La2BiO4Br in P4mm / DFT-r2SCAN / total spin moment: 0.00 μB per formula unit
BaCuScSe₃ in Cmcm / DFT-r2SCAN / total spin moment: 0.00 μB per formula unit
Na₂MnCrSe₄ in P2/m / DFT-r2SCAN / total spin moment: 7.00 μB per formula unit
Tl₂Ni₂O₇ in Fd3̄m / DFT-r2SCAN / total spin moment: 0.00 μB per formula unit
Be2AlNbO6 in R-3 / DFT-r2SCAN / total spin moment: 0.00 μB per formula unit
InAlN2 in Pmc21 / DFT-r2SCAN / total spin moment: 0.00 μB per formula unit
MnFe₂Co in I4/mmm / OFR2 / total spin moment: 4.65 μB per formula unit
HMnCl₃ in P1̄ / HISS (remark: not the ground state) / total spin moment: 5.0 μB per formula unit